Computed values

We ran r2SCAN, for the best-conducting or the mean polarisation on Y₂ON (I4₁/amd, No. 141) and found that its lowest plasmon energy (best-conducting or mean polarization) is 2.70 eV.
We ran r2SCAN, for the best-conducting or the mean polarisation on HgAuMg₄ (Pmc2₁, No. 26) and found that its lowest plasmon energy (best-conducting or mean polarization) is 10.40 eV.
When Li2Ti3O6 (Fddd) is calculated with r2SCAN, for the best-conducting or the mean polarisation, the lowest plasmon energy (best-conducting or mean polarization) is 1.80 eV.